hafnium aluminum carbide (Hf₃Al₃C₅) [P6₃/mmc, no. 194], Oᵢ
functional: r²SCAN
relaxation volume of one O interstitial: 8.7 Å3
M_tot(host cell + one O atom) − M_tot(host cell): 0.00 μ_B